{"compound": "Au₅Cu₄Ta", "space_group": "No. 123", "method": "r²SCAN", "bare Drude plasma energy [eV]": 6.34, "smallest principal value of unscreened ħω_p [eV]": 5.15, "plasmonic FOM (−Re ε/Im ε) at 633 nm": 0.94, "solar absorptance αs (opaque) [%]": 25, "daylight transmittance of a 10 nm film [%]": 34, "spectral width of the indefinite-permittivity range [eV]": 0.00}
{"compound": "FeCoB2", "space_group": "Amm2", "system": "(001) surface, ending in Fe over B", "method": "r²SCAN", "E_vac − EF [eV]": 4.36}
{"compound": "Al₀.₆₂₅Ga₀.₃₇₅As₀.₃₇₅P₀.₆₂₅/In₀.₂₅Ga₀.₇₅As₀.₂₅P₀.₇₅ heterojunction, pseudomorphic on GaP(110)", "method": "HSE06+SOC", "conduction-band offset (second layer minus the first layer) [eV]": 0.021, "valence-band offset (first layer minus the second layer) [eV]": -0.418, "computed Eg(first layer) [eV]": 1.839, "computed Eg(second layer) [eV]": 1.441}
{"compound": "Mn₂LaCaO₆", "space_group": "No. 31", "method": "HSE", "computed Eg (one spin channel) [eV]": 4.41}
{"compound": "a-Se₀.₈₆Sn₀.₁₄", "method": "r²SCAN with HSE06's shift", "remark": "a learned potential made the glass", "refractive index n at λ = 1550 nm": 2.804}
{"compound": "amorphous aluminum silicon boron oxynitride (Si/(Al+Si+B) = 0.32, B/(Al+Si+B) = 0.05, N/(N+O) = 0.33)", "method": "r²SCAN+rVV10", "remark": "a learned potential made the glass; this method failed its lab check; its conductivities tend to be low", "600 K thermal conductivity by the Allen-Feldman (AF) method [W/m·K]": 1.60}
{"compound": "Ca₄GeN₄", "space_group": "No. 14", "system": "O_N, lattice site 4e (0.09, 0.75, 0.51), growth environment where the defect forms most readily", "method": "r²SCAN with HSE06 band edges", "defect formation energy E^f for a mid-gap Fermi level [eV]": 0.48}
{"compound": "WN (tungsten mononitride)", "space_group": "No. 221", "method": "r²SCAN", "formation energy [eV per atom]": -0.48, "experiment": "WN (δ, WC-type, P-6m2): formation enthalpy -24.5 kJ/mol (298 K)"}
{"compound": "K₂B₁₂F₁₂ (dipotassium dodecafluorododecaborate)", "space_group": "No. 15", "method": "r²SCAN", "bulk modulus B [GPa]": 16}
{"compound": "InMnAgSe₃", "space_group": "No. 1", "method": "HSE", "formation energy [eV per atom]": -0.71}
{"compound": "SrCuGa3", "space_group": "Cmcm", "method": "r²SCAN", "450 nm reflectance [%]": 51, "550 nm reflectance [%]": 56, "633 nm reflectance [%]": 64, "650 nm reflectance [%]": 65}
{"compound": "PtS₂ (platinum disulphide)", "space_group": "No. 186", "method": "HSE12s", "electron band mass [m_0]": 0.33}
{"compound": "ZnF2", "space_group": "Fm-3m", "method": "r²SCAN", "calculated density [g/cm³]": 5.54, "energy relative to the most stable decomposition products [meV atom⁻¹]": 128, "crystal binding energy relative to isolated atoms [eV per atom]": 3.54, "experiment": "ZnF2 (P42/mnm): density 4.95 g/cm³ (298 K), cohesive energy 3.63 eV per atom (heats of formation)"}
{"compound": "AlZnY₂", "space_group": "No. 123", "method": "GGA-PBEsol", "θD^el [K]": 335.5}
{"compound": "RhBi", "space_group": "Pnma", "method": "r²SCAN", "DOS at the Fermi level [per eV per atom]": 0.45}
{"compound": "ScSI", "space_group": "Pmmn", "method": "GGA-PBE", "formation energy [eV per atom]": -1.66}